r2SCAN+rVV10 predicts that the (11-1) face of Se4V (C2/c) (top layer 2 Se, then Se, from the bulk band edges) has a conduction band minimum below the vacuum level of 4.29 eV.

DFT-r2SCAN predicts that the (100) face of O5SiSr3 (P4/ncc) (top layer Sr, then O, from the bulk band edges) has a conduction band minimum below the vacuum level of -0.93 eV.

DFT-HSE06 gives the (001) surface of Sr3Cu2Fe2O5Se2 (I4/mmm) (ending in half a plane of Cu over Se, from the bulk band edges) a conduction band minimum below the vacuum level of 3.44 eV.

DFT-r2SCAN gives the (001) surface of SrBi2B4O10 (P-1) (ending in O over O and BiO, from the bulk band edges) a conduction band minimum below the vacuum level of 1.87 eV.

DFT-HSE06 gives the (100) face of rock-salt OZn (top layer OZn, then OZn, from the bulk band edges) a conduction band minimum below the vacuum level of 3.28 eV. When OZn (P63mc) is measured, the surface electron affinity is 4.4 eV (approximate value).

DFT-HSE06 predicts that the (110) surface of scheelite-type BaWO4 (I41/a) (ending in O over O, from the bulk band edges) has a conduction band minimum below the vacuum level of 1.95 eV.

DFT-r2SCAN gives the (100) face of CsF5Pb2 (I4/mmm) (4.7 Å film) (remark: doubtful: the cells may differ in a second way, such as a distortion that only some of them made, so their differences needn't come from the stated change) a conduction band minimum below the vacuum level of 0.82 eV.

DFT-HSE06 predicts that the (001) surface of CaSn2O5 (P-1) (ending in half a plane of Sn over O, from the bulk band edges) has a conduction band minimum below the vacuum level of 4.60 eV.